Computed values

Crystal; Symmetry; Case; Functional; Remark; Result
ordered Hg0.5Zn0.5S; Pmn21; -; r²SCAN shifted to the HSE06 gap; -; "a-axis refractive index at 589 nm 2.66; refractive index along the b axis at 589 nm 2.86; refractive index at 589 nm for light polarized along c 2.77"
Sc3NiPt2Sn3; P-62m; -; DFT (r2SCAN); -; "ε2^inter(3 eV) 19; ε2^inter(5 eV) 9.7"
TiVPd14 intermetallic; P4/mmm; -; DFT (r2SCAN); -; N(EF) 1.00 per eV per atom
Ca3S2Te; P-3m1; (0001)-plane biaxial strain: -0.75%; PET-OMat-S (machine-learned potential); without LO-TO splitting; highest optical phonon frequency at Γ 288 cm^-1